Computed values

- HgMgAs in P1̄, No. 2: GGA-PBEsol cell volume 146.3 Å³, number of formula units Z 2
- BiYLa₂Te₂ in C2, No. 5: HSE06 hybrid DFT cell volume (Z = 2) 395.7 Å³
- ordered AlAs₀.₇₅P₀.₂₅ in P3m1, No. 156: SevenNet-l3i5+D3(BJ) (machine-learned potential) cell volume (8 atoms) 176.2 Å³
- TlAgI₂ in I4/mcm, No. 140: GGA-PBEsol cell volume 509.5 Å³, number of formula units Z 4, volume per atom 31.85 Å³
- AgTeI in P4₁, No. 76: r2SCAN+rVV10 cell volume 403.8 Å³, number of atoms in the cell 12
- FeMnBiSrO₆ in R3, No. 146: r2SCAN+U cell volume (hexagonal axes, Z = 3) 350.7 Å³
- AlInV₆ in Pm3̄, No. 200: r2SCAN meta-GGA cell volume 120.8 Å³, number of formula units Z 1
- sylvite (KCl): vdW-DF2 cell volume 253.0 Å³, number of formula units Z 4
- TlCuZn6Be6S14 in R3: r2SCANh cell volume (hexagonal axes, 84 atoms) 1479 Å³
- GaBiO₃ in R3c, No. 161: r2SCAN meta-GGA cell volume (hexagonal axes, 30 atoms) 363.9 Å³, volume per atom 12.13 Å³
- GaY₃N₄ in P4̄m2, No. 115: DFT-LDA cell volume (Z = 1) 125.4 Å³
- Bi₃In₅ in Cmmm, No. 65: r2SCAN+rVV10 cell volume (Z = 2) 453.1 Å³